Crystal  Symmetry  Case  Theory  Remark  Result
rhombohedral strontium palladium gallium phosphide (Sr2Pd6GaP)  R-3m, #166  -  r2SCAN meta-GGA  -  solar absorptance at zero transmittance 46 %; visible transmittance T_vis at a film thickness of 10 nm 30 %; width of the photon-energy range with hyperbolic dispersion 0.00 eV; mean imaginary part of the interband dielectric function from 800 to 2500 nm 38
monoclinic magnesium manganese vanadium oxide (MgMnV2O6)  Cm, #8  -  r2SCAN+U  -  Mg-site Vzz -1.17 ×10²¹ V/m²; Mg quadrupolar asymmetry parameter ηQ 0.62; absolute value of eQV_zz/h at the magnesium nucleus 5.62 MHz; max. NQR freq. (Mg) 1.58 MHz; Mn-site Vzz 3.37 ×10²¹ V/m²; Mn quadrupolar asymmetry parameter ηQ 0.41
triclinic indium plutonium tin chloride (InPuSn2Cl8)  P-1, #2  -  r2SCAN+rVV10  -  net magnetic moment μ 0.42 μB per atom
YPt2Al  P63/mmc  -  r2SCAN meta-GGA  -  shear modulus 50.1 GPa; Young's modulus (Y) 134 GPa; ν 0.34; density 11.3 g/cm³; bulk modulus B 136 GPa; Ranganathan–Ostoja-Starzewski anisotropy index 0.14
trigonal HfTiS2Se2  P-3m1, #164  +1% biaxial strain in the (0001) plane, other dimensions held  r2SCAN+D3(BJ)  -  ΔE vs. the undeformed cell 1.840 meV atom⁻¹; average in-plane normal stress (+ tensile, − compressive) 1.542 GPa; density of states N(E) averaged over approximately EF ± 0.2 eV 0.206 states/eV per atom
orthorhombic Zr5Ga6 intermetallic  Cmmm, #65  -  r2SCAN meta-GGA  -  absorption cross section per unit volume of a small sphere in water from 400 to 700 nm 15 μm²/μm³; absorption cross section per unit volume of a small sphere in water from 700 to 1350 nm 5.8 μm²/μm³
Rh2In2Sn intermetallic  -  film, in (10-10) orientation,, about 8 Å thick (on the ordered crystal's own axes), with Pb for the outermost In  HSE06 hybrid DFT  -  workfunction 4.20 eV
rhombohedral titanium molybdenum carbide (TiMoC2)  R-3m, #166  -  r2SCAN meta-GGA  -  λ_dip (reflectance) 530 nm; minimum reflectance of the dip 41 %
rhombohedral copper gold oxide (CuAuO2)  R-3m, #166  -  r2SCAN meta-GGA  -  shortest Cu–O distance 2.00 Å; shortest Au–O distance 2.02 Å
tetragonal zinc indium gallium sulfide (ZnInGaS4)  I-4, #82  -  HSE06 hybrid DFT  -  calculated minimum direct band gap 2.859 eV; directionally averaged hole effective mass (harmonic mean) 0.515 m_e
rhombohedral scandium tungsten oxide (Sc6WO12)  R-3, #148  -  r2SCAN meta-GGA  -  highest polar LO phonon frequency 771 cm^-1
tetragonal IrNi6Ag intermetallic  P4/mmm, #123  -  DFT (PBEsol)  -  a-axis lattice constant 3.602 Å; cell length c 7.177 Å; density 11.63 g/cm³; mean NN distance 2.512 Å; average bond length from Ni to its 12 closest atoms 2.544 Å
MgGeP2  I-42d  electrons  HSE06 with spin–orbit coupling  -  thermopower at 900 K for a doping level of 1e+18 cm⁻³ -648 uV/K; thermopower at 900 K for a doping level of 1e+19 cm⁻³ -451 uV/K; thermopower at 900 K for a doping level of 1e+20 cm⁻³ -265 uV/K; thermopower at 900 K for a doping level of 1e+21 cm⁻³ -125 uV/K
rhombohedral Ca3YPd8 intermetallic  R3m, #160  -  r2SCAN meta-GGA  -  Pd–Pd nearest-neighbor distance 2.69 Å; shortest Ca–Pd distance 3.13 Å; shortest Y–Pd distance 3.15 Å
ZrNbW  Imma  -  r2SCAN meta-GGA  -  average Zr Bader charge 1.35 e; average Nb Bader charge -0.05 e; average W Bader charge -1.30 e
monoclinic indium gallium aluminum arsenide (In3GaAl2As6)  Pm, #6  Al-site Ge (site 2 of 2), 1 in 4  HSE06 hybrid DFT  -  calculated widest band gap in the vicinity of the Fermi level 0.409 eV; calculated energy gap between occupied and unoccupied states 0.000 eV
tetragonal Ti6MoCo intermetallic  I4/mmm, #139  -  r2SCAN meta-GGA  With all its spins parallel, the crystal lies 18 meV per spin above this order in r2SCAN, which is far more than in the model. So its spins don't follow the model, and none of these values can be relied on  mean sphere-integrated spin moment per Co atom 1.24 Bohr magnetons
monoclinic rubidium potassium thallium oxide (RbKTl2O2)  Cm, #8  -  r2SCAN with spin–orbit coupling  -  r2SCAN band gap with spin-orbit coupling 1.53 eV
Na2Ta4O11  R-3c  N on O's site, site 18e at 0.75 0 0.25  HSE06 hybrid DFT  further charges may be stable  transition level ε(3+/2+) measured from the VBM 1.29 eV; transition level ε(3+/2+) measured down from the CBM 3.72 eV; transition level ε(2+/+) measured from the VBM 2.20 eV; transition level ε(2+/+) measured down from the CBM 2.81 eV; transition level ε(+/-) measured from the VBM 2.29 eV; transition level ε(+/-) measured down from the CBM 2.72 eV
orthorhombic scandium sulfide (Sc3S)  Cmcm, #63  -  r2SCAN meta-GGA  -  mean imaginary part of the interband dielectric function from 800 to 2500 nm 25
rhombohedral La3Pt4 intermetallic  R-3, #148  (11-20) face, top layer Pt, then La  r2SCAN meta-GGA  -  workfunction 3.13 eV
tetragonal RuAl2 intermetallic  I4/mmm, #139  -  PET-OMAD-S (machine-learned potential)  -  modulus of rigidity (Hill average) 108.9 GPa; isotropic Young's modulus in the Voigt–Reuss–Hill (VRH) scheme 268.0 GPa; elastic stiffness coefficient c11 281.1 GPa; elastic stiffness coefficient c12 114.9 GPa; elastic stiffness coefficient c13 112.4 GPa; elastic stiffness coefficient c33 254.8 GPa
orthorhombic Ba7SiN6  Pbcn, #60  -  r2SCAN meta-GGA  -  distance to the convex hull 43 meV atom⁻¹; cohesive energy per atom 4.20 eV per atom; density 5.91 g/cm³
monoclinic Mg2BN2I  C2/c, #15  -  MACE-MPA-0 (machine-learned potential)  -  atomic volume 17.2 Å³ per atom
monoclinic Al2Se3 (aluminium selenide)  Cc, #9  Al-site Mn, site 4a at 0 0.07 0, in the growth that favours it most  r2SCAN with HSE06 band edges  -  E_f(q = -2, EF = E_VBM) 4.96 eV
tetragonal yttrium gallium sulfide (Y2GaS)  I41/amd, #141  -  r2SCAN+rVV10  -  atomic volume 23.1 Å³ per atom
tetragonal Y3PdCu2 intermetallic  P4/mmm, #123  -  r2SCAN meta-GGA  -  ΔEf -0.44 eV per atom
cubic WRu3 intermetallic  Pm-3m, #221  -  GAM  -  density of states N(E) averaged over approximately EF ± 0.2 eV 0.945 states/eV per atom; average band velocity magnitude at EF 4.481 10⁵ m/s
amorphous 60.6HfO2–14.3Al2O3–25.1ZrO2 (mol%)  -  -  r2SCAN+rVV10  a learned potential made the glass  specific heat capacity in the harmonic approximation at 100 K 0.133 J/(g K); specific heat capacity in the harmonic approximation at 150 K 0.207 J/(g K); specific heat capacity in the harmonic approximation at 200 K 0.267 J/(g K); specific heat capacity in the harmonic approximation at 250 K 0.313 J/(g K); specific heat capacity in the harmonic approximation at 300 K 0.347 J/(g K); specific heat capacity in the harmonic approximation at 400 K 0.392 J/(g K)
cubic ZnS (110)/tetragonal Bi2O2Se (103) junction  -  -  r2SCAN+rVV10 with HSE06 band edges  -  band offset VBM(film) − VBM(substrate) -0.555 eV; band offset CBM(film) − CBM(substrate) 1.90 eV
alpha-La3Al11  -  -  r2SCAN meta-GGA  -  width of the photon-energy range with hyperbolic dispersion 0.00 eV; mean imaginary part of the interband dielectric function from 800 to 2500 nm 58
orthorhombic Rb6H4S  Cmcm, #63  -  r2SCAN+rVV10  -  mh* along a 1.2 m_e